r2SCAN with HSE06 band edges gives the point defect O(i) in ilmenite-type ZnTiO3 a number of unpaired electrons in the +1 charge state of 1, a number of unpaired electrons in the 0 charge state of 0.00 and a number of unpaired electrons in the -2 charge state of 0.00. r2SCAN+rVV10 predicts that Y6Ge2Te3Se (C2/m) has a reflectance at 450 nm of 31 %, a reflectance at 550 nm of 32 %, a reflectance at 633 nm of 35 % and a reflectance at 650 nm of 35 %. r2SCAN predicts that Zr2CuAs (Amm2) has a bulk resistivity times mean free path along the axis where the product is largest of 22.8 ×10⁻¹⁶ Ω m². HSE06 predicts that PbYCuSe2S (Cmcm) has a calculated Eg (direct) of 2.48 eV, a calculated band gap including spin-orbit coupling of 1.96 eV and a calculated lowest direct bandgap including spin-orbit interaction of 2.21 eV. r2SCAN+U gives LaCoSeO6 (P312) (absolute temperature 600 K) a cubic anharmonic force as a percentage of the harmonic force at classical thermal displacements of 17, a four-phonon scattering as a percentage of all scattering of heat-carrying phonons of 8 and a coherence contribution to lattice thermal conductivity in percent of 7. r2SCAN predicts that Ti2FeCo (P4/mmm) has a volume-normalized absorption cross section of a small nanosphere in water (400–700 nm) of 9.4 μm²/μm³ and a volume-normalized absorption cross section of a small nanosphere in water (700–1350 nm) of 4.7 μm²/μm³. HSE03 gives Co4Sb4SeS3 (R3) (lattice fixed to that of Ir4Sb4SeS3) a calculated smallest direct gap of 1.366 eV. r2SCAN gives the MgTe2O5(0 1 0) surface (Pbcn) (top layer MgO3, then 2 Te, from the bulk band edges) a surface ionisation energy of 6.1 eV. r2SCAN predicts that CaPt2Zn9 (I41/amd) has an unscreened Drude plasma energy of 3.81 eV, a smallest principal Drude plasma energy ħω_p of 3.72 eV, an energy of the lowest-lying plasmon of 12.51 eV, a localised surface plasmon Q factor (−ε1/ε2) for 633 nm light of 0.69, an αs (opaque sample) of 30 % and a daylight transmittance of a 10 nm film of 26 %. HSE06 predicts that YMo2SbO9 (C2/c) has an electronic contribution to the dielectric constant of 3.58, a n of 1.89, a birefringence magnitude of 0.056, a normal-incidence reflectivity from ε∞ of 0.095 and an electronic polarizability of 22.4 Å³ per formula unit. r2SCAN predicts that Zr3Pd2PtZn3 (P-62m) has a formation energy of -0.7 eV atom⁻¹. r2SCAN+rVV10 gives Pt3InAs (P-6m2) a net spin moment of 0.0 μB per atom. r2SCAN predicts that Dy3GaO6 (Cmc2_1) has a frequency of the strongest Raman-active phonon of 649 1/cm, an integrated intensity of the strongest Raman line as a percentage of the total of 16, a Raman efficiency of the strongest peak of 43 ×10⁻⁹ per cm per sr, a total Raman scattering efficiency S of 270 ×10⁻⁹ per cm per sr and an average electronic contribution to the dielectric constant of 3.88. r2SCAN predicts that Co5Zn4 (I4/mmm) has a formation energy of 0.0 eV atom⁻¹. r2SCAN+rVV10 gives BaSeS2 (P-42_1m) (absolute temperature 300 K) a lattice thermal conductivity (κl) along [100] of 2.2 W/(m·K), a b-axis lattice thermal conductivity of 2.2 W/(m·K) and a κL along c of 2.1 W/(m·K). r2SCAN+rVV10 gives C6H28As4N2O20Zn4 (P-1) an average atomic basin volume of nitrogen from Bader analysis of 8.7 Å3, an average atomic basin volume of hydrogen from Bader analysis of 4.0 Å3, an average atomic basin volume of zinc from Bader analysis of 9.1 Å3, an average atomic basin volume of carbon from Bader analysis of 8.7 Å3, an average atomic basin volume of arsenic from Bader analysis of 7.8 Å3 and an average atomic basin volume of oxygen from Bader analysis of 15.5 Å3. Boltzmann equation in r2SCAN+rVV10 predicts that Y3AlS6 (Cmc2_1) has a fractional contribution of intermode tunnelling to κph at room temperature from the phonon Boltzmann equation in r2SCAN of 6.27 %, a ratio of largest to smallest principal lattice thermal conductivity at room temperature from the phonon Boltzmann equation at the r²SCAN level of 1.46, a κ_lat along the lowest-conductivity axis (T = 300 K, BTE, r²SCAN) of 2.97 W/(m·K), a mean relative phonon linewidth at room temperature (BTE, r2SCAN) of 1.38 % and a Tr(κL)/3 at room temperature from DFT (r2SCAN) and the Boltzmann transport equation of 3.80 W/(m·K). r2SCAN+rVV10 gives the (010) surface of C4H7InO5 (Cmcm) (ending in 2 H (out of C2H2) over 2 C (out of C2H2), 4 H, H, 2 C, 4 O, O, 2 H (out of C2H2), 2 In, 2 C (out of C2H2) and 4 H) an outward displacement of the outermost H atoms relative to the slab centre of 0.13 angstrom. r2SCAN gives YB12 on AlP(001) an interface energy per unit area of 1.55 J/m². HSE06 predicts that the Tl2PtCl6(1 1 0) surface (Fm-3m) (top layer 2 Cl, then Tl2PtCl2, from the bulk band edges) has a surface ionisation energy of 7.8 eV. r2SCAN predicts that EuCuOTe (P4/nmm) has a V/N of 20 Å3/atom. r2SCAN predicts that the point defect Cu(Cd) (site 4 of 5) in Cd5ZnSTe5 (P3m1) (site fraction 1/15) has an a-axis lattice constant of 4.457 angstrom, a c-axis length of 22.16 angstrom, an average nearest-neighbor distance at the 4-coordinate dopant site of 2.513 angstrom and a change in average atomic volume of -1.931 %. HSE06 gives Ba3CeRe2N8 (P-3m1) a calculated Eg (direct) of 2.41 eV, a calculated band gap including spin-orbit coupling of 2.21 eV and a calculated lowest direct bandgap including spin-orbit interaction of 2.29 eV. HSE06 predicts that the point defect V(Cu) in AgCu2PS4 (I-42m) has a charge-state transition level (0/-) referenced to the VBM of 0.10 eV and a charge-state transition level (0/-) under the CBM of 2.43 eV.